{"compound": "Ti5TaAl2C4", "space_group": "P-3m1, No. 164", "method": "PBEsol+DMFT", "coefficient of the T-linear term in the electronic heat capacity [mJ/(mol K²)]": 11.36}
{"compound": "Pd6AuAg", "space_group": "P4/mmm, No. 123", "system": "on the lattice of Pd6AuCu", "method": "PBEsol+DMFT", "coefficient of the T-linear term in the electronic heat capacity [mJ/(mol K²)]": 22.144}
{"compound": "Ti2VSnSe8", "space_group": "P3m1, No. 156", "method": "PBEsol+DMFT", "coefficient of the T-linear term in the electronic heat capacity [mJ/(mol K²)]": 28.96}
{"compound": "Ba2CoAu", "space_group": "R3m, No. 160", "system": "on the lattice of Ba2IrAu", "method": "PBEsol+DMFT", "coefficient of the T-linear term in the electronic heat capacity [mJ/(mol K²)]": 31.112}
{"compound": "ScCr2Ga4", "space_group": "I4/mmm, No. 139", "method": "PBEsol+DMFT", "coefficient of the T-linear term in the electronic heat capacity [mJ/(mol K²)]": 19.138}
{"compound": "YRu2P2", "space_group": "I4/mmm, No. 139", "system": "+2.25% shear strain between [100] and [001]", "method": "PBEsol+DMFT", "coefficient of the T-linear term in the electronic heat capacity [mJ/(mol K²)]": 4.745}
{"compound": "Mg2RuPtCu4", "space_group": "I4/mmm", "method": "PBEsol+DMFT", "coefficient of the T-linear term in the electronic heat capacity [mJ/(mol K²)]": 17.000}
{"compound": "Ti2ScN", "space_group": "P63/mmc, No. 194", "method": "PBEsol+DMFT", "coefficient of the T-linear term in the electronic heat capacity [mJ/(mol K²)]": 12.404}
{"compound": "Ta3MoC4", "space_group": "Pm-3m", "method": "PBEsol+DMFT", "coefficient of the T-linear term in the electronic heat capacity [mJ/(mol K²)]": 8.536}
{"compound": "LaCoPdP2", "system": "(110) surface slab, about 8 Å thick ({100} on the underlying tetragonal axes)", "method": "PBEsol+DMFT", "coefficient of the T-linear term in the electronic heat capacity [mJ/(mol K²)]": 9.540}
{"compound": "Ni6AgBi", "space_group": "P4/mmm, No. 123", "method": "PBEsol+DMFT", "coefficient of the T-linear term in the electronic heat capacity [mJ/(mol K²)]": 60.032}
{"compound": "VW4Ge3", "space_group": "I4/mcm, No. 140", "system": "-0.75% biaxial strain in the (001) plane", "method": "PBEsol+DMFT", "coefficient of the T-linear term in the electronic heat capacity [mJ/(mol K²)]": 10.824}
{"compound": "NbWMo4", "space_group": "Cmmm, No. 65", "method": "PBEsol+DMFT", "coefficient of the T-linear term in the electronic heat capacity [mJ/(mol K²)]": 7.830}
{"compound": "Hf2MnIr2NiAl2", "space_group": "P-4m2, No. 115", "method": "PBEsol+DMFT", "coefficient of the T-linear term in the electronic heat capacity [mJ/(mol K²)]": 16.688}
{"compound": "HfNbSi2C4", "space_group": "P3m1", "method": "PBEsol+DMFT", "coefficient of the T-linear term in the electronic heat capacity [mJ/(mol K²)]": 8.624}
{"compound": "V3Nb3Pt2", "space_group": "Pmm2, No. 25", "method": "PBEsol+DMFT", "coefficient of the T-linear term in the electronic heat capacity [mJ/(mol K²)]": 48.048}
{"compound": "ordered Hf0.75Ti0.25Fe2", "space_group": "R3m, No. 160", "method": "PBEsol+DMFT", "coefficient of the T-linear term in the electronic heat capacity [mJ/(mol K²)]": 32.73}
{"compound": "Zr3NiO", "space_group": "Cmcm, No. 63", "system": "-1% uniaxial strain along [100]", "method": "PBEsol+DMFT", "coefficient of the T-linear term in the electronic heat capacity [mJ/(mol K²)]": 8.375}
{"compound": "SrNi2Sb2(100) slab", "space_group": "P4/nmm, No. 129", "system": "4.5 Å film", "method": "PBEsol+DMFT", "coefficient of the T-linear term in the electronic heat capacity [mJ/(mol K²)]": 15.565}
{"compound": "Co3Si", "system": "(100) surface slab, about 8 Å thick, with Rh for the outermost Co", "method": "PBEsol+DMFT", "coefficient of the T-linear term in the electronic heat capacity [mJ/(mol K²)]": 15.208}
{"compound": "Pd3Sb2Sn3", "space_group": "R-3m, No. 166", "method": "PBEsol+DMFT", "coefficient of the T-linear term in the electronic heat capacity [mJ/(mol K²)]": 8.320}
{"compound": "Ti5VSn2O2", "space_group": "Amm2, No. 38", "system": "at 6 GPa", "method": "PBEsol+DMFT", "coefficient of the T-linear term in the electronic heat capacity [mJ/(mol K²)]": 22.24}
{"compound": "ZrNb2Mn", "space_group": "P4/mmm, No. 123", "method": "PBEsol+DMFT", "coefficient of the T-linear term in the electronic heat capacity [mJ/(mol K²)]": 11.780}
{"compound": "Sc2MnAuC", "space_group": "P4/mmm, No. 123", "method": "PBEsol+DMFT", "remark": "not the ground state", "coefficient of the T-linear term in the electronic heat capacity [mJ/(mol K²)]": 49.160}
{"compound": "CoPt5", "space_group": "P4/mmm, No. 123", "method": "PBEsol+DMFT", "coefficient of the T-linear term in the electronic heat capacity [mJ/(mol K²)]": 64.56}
{"compound": "HfNbMn2(110) slab", "space_group": "P4/mmm, No. 123", "system": "8.7 Å film", "method": "PBEsol+DMFT", "coefficient of the T-linear term in the electronic heat capacity [mJ/(mol K²)]": 24.872}
{"compound": "ScFe2Ga4", "space_group": "I4/mmm, No. 139", "method": "PBEsol+DMFT", "coefficient of the T-linear term in the electronic heat capacity [mJ/(mol K²)]": 101.15}
{"compound": "Co2P", "space_group": "Fm-3m", "method": "PBEsol+DMFT", "coefficient of the T-linear term in the electronic heat capacity [mJ/(mol K²)]": 4.482}
{"compound": "Pd4Ag3", "space_group": "I4/mmm, No. 139", "method": "PBEsol+DMFT", "coefficient of the T-linear term in the electronic heat capacity [mJ/(mol K²)]": 8.232}
{"compound": "Ti2RhC", "space_group": "R-3m, No. 166", "method": "PBEsol+DMFT", "coefficient of the T-linear term in the electronic heat capacity [mJ/(mol K²)]": 7.224}
{"compound": "Ni2AuZn", "space_group": "I4/mmm", "system": "-2.25% biaxial strain in the (001) plane, other dimensions held", "method": "PBEsol+DMFT", "coefficient of the T-linear term in the electronic heat capacity [mJ/(mol K²)]": 11.084}
{"compound": "Co3AlCu3", "space_group": "Imm2, No. 44", "method": "PBEsol+DMFT", "coefficient of the T-linear term in the electronic heat capacity [mJ/(mol K²)]": 92.19}